{"compound": "ZrTi₂Nb₂N₅", "space_group": "R3m", "method": "PET-MAD-S 1.6 (machine-learned potential)", "conventional cell volume (hexagonal axes) [Å³]": 316.7, "number of formula units Z": 3, "volume per atom [Å³]": 10.56}
{"compound": "gadolinium manganite", "space_group": "Pnma", "method": "DFT-r2SCAN", "conventional cell volume [Å³]": 231.6, "number of atoms in the cell": 20, "volume per atom [Å³]": 11.58}
{"compound": "In3GaAl2P2As4", "space_group": "P1", "method": "DFT (LDA)", "conventional cell volume (12 atoms) [Å³]": 286.7, "volume per atom [Å³]": 23.90}
{"compound": "Mg2LuNbO6", "space_group": "R3", "method": "SevenNet-0 (machine-learned potential)", "conventional cell volume (hexagonal axes, Z = 3) [Å³]": 353.8, "volume per atom [Å³]": 11.79}
{"compound": "CsCl-type YTl", "method": "DFT-r2SCAN", "conventional cell volume [Å³]": 53.85, "number of formula units Z": 1, "volume per atom [Å³]": 26.92}
{"compound": "Ge₂SSe", "space_group": "R3̄m", "method": "MACE-MPA-0 (machine-learned potential)", "conventional cell volume (hexagonal axes) [Å³]": 257.3, "number of formula units Z": 3, "volume per atom [Å³]": 21.44}
{"compound": "AcAlSi", "space_group": "C2/m", "method": "DFT-r2SCAN", "conventional cell volume (24 atoms) [Å³]": 602.6}
{"compound": "RbOH·H₂O", "space_group": "P2₁", "method": "HSE06+D3", "conventional cell volume [Å³]": 134.3, "number of atoms in the cell": 12}
{"compound": "In₃NPSb", "space_group": "Cm", "method": "DFT-r2SCAN", "conventional cell volume (12 atoms) [Å³]": 298.0, "volume per atom [Å³]": 24.83}
{"compound": "CaCuBi", "space_group": "P6₃mc", "method": "PET-OMat-S (machine-learned potential)", "conventional cell volume [Å³]": 146.1, "number of atoms in the cell": 6}
{"compound": "In₂GaYN₄", "space_group": "I4̄", "method": "DFT-PBEsol", "conventional cell volume (16 atoms) [Å³]": 238.3}
{"compound": "orthorhombic perovskite strontium zirconium oxide", "space_group": "Pnma", "method": "rev-vdW-DF2", "conventional cell volume (20 atoms) [Å³]": 278.2, "volume per atom [Å³]": 13.91}